[r2SCAN+rVV10] Ta₂NiSeS₄ (space group Cmcm, orthorhombic): unit cell volume (Z = 4) = 643.2 Å³
[GGA-PBEsol] Ga₂Zn₂LaBa (space group P3̄m1, trigonal): unit cell volume (Z = 1) = 148.1 Å³